DFT results

compound & space group & case & functional & remark & result & measured \\
\hline
CaCl₂ & Fm3̄m, No. 225 & - & r2SCAN & doubtful: two programs disagree under PBEsol & isotropically averaged linear thermal expansion coefficient (TEC) at 300 K 25.05 ppm/°C & CaCl2 (Pnnm): linear thermal expansion coefficient = 22.3 10⁻⁶/K (300 to 463 K) \\
SiO₂ & C222₁, No. 20 & at a pressure of 6 GPa & PBEsol & doubtful: two programs disagree under PBEsol & isotropically averaged linear thermal expansion coefficient (TEC) at 300 K 8.944 ppm/°C; average Grüneisen parameter at 300 K 0.634 & SiO2 (amorphous, fused quartz fiber) at ambient pressure: linear thermal expansion coefficient = 0.5 10⁻⁶/K; SiO2 (quartz, P3121) at ambient pressure: Grüneisen parameter = 0.667 (thermal Grüneisen parameter) \\